CaTi₃Bi₄ (Fmmm) / r²SCAN / wavelength (dip in reflectance) 420 nm / reflectance (dip in reflectance) 44 %
Sr5Rh3 (P63/mcm) / r²SCAN / wavelength (dip in reflectance) 560 nm / reflectance (dip in reflectance) 45 %
BaRhIrB₂ (I4̄m2) / r²SCAN / wavelength (dip in reflectance) 620 nm / reflectance (dip in reflectance) 35 %
Sc₂InSb (I4̄m2) / r²SCAN / wavelength (dip in reflectance) 570 nm / reflectance (dip in reflectance) 49 %
Zr5Ru4Al (P4/mmm) / r²SCAN / wavelength (dip in reflectance) 460 nm / reflectance (dip in reflectance) 50 %
TiCo₄Rh (F4̄3m) / r²SCAN / wavelength (dip in reflectance) 520 nm / reflectance (dip in reflectance) 53 %
Sc₅Pd₆Ag (Immm) / r²SCAN / wavelength (dip in reflectance) 440 nm / reflectance (dip in reflectance) 30 %
Ca₄BiSbN (I4mm) / r2SCAN+rVV10 / wavelength (dip in reflectance) 700 nm / reflectance (dip in reflectance) 4 %